Simulation summary

Task: estimate the LDA result for GeSb<sub>2</sub>S<sub>4</sub> (R3m).
Answer: volume of the unit cell (hexagonal axes) 455.9 Å³ and number of formula units Z 3

Q: What does PBE give for CsLi2Au2 (I4/mmm)?
A: The volume of the unit cell is 277.0 Å³ and the number of formula units Z is 2.

Task: estimate the GAM result for CaCu3Si2Ge2O12 (C2/m).
Answer: volume of the unit cell 374.8 Å³ and number of formula units Z 2

Q: What does r2SCAN give for Ba<sub>2</sub>Ca<sub>2</sub>Ni<sub>3</sub>C<sub>5</sub> (C2/m)?
A: The volume of the unit cell is 431.0 Å³ and the number of formula units Z is 2.

Q: What does r2SCAN give for ordered Ga<sub>0.25</sub>In<sub>0.5</sub>Al<sub>0.25</sub>N (Cmmm)?
A: The volume of the unit cell (16 atoms) is 178.6 Å³.

Q: What does r2SCAN give for Sr<sub>3</sub>O<sub>2</sub>(SO<sub>4</sub>) (P-1)?
A: The volume of the unit cell is 1318 Å³, the number of formula units Z is 8 and the volume per atom is 16.47 Å³.

Q: What does BEEF-vdW give for BaSrMg12Zn8 (P-6m2)?
A: The volume of the unit cell is 491.8 Å³ and the number of formula units Z is 1.

Task: estimate the r2SCAN result for Mg<sub>2</sub>NiGa<sub>3</sub> (Pmm2).
Answer: volume of the unit cell 99.31 Å³ and number of atoms in the cell 6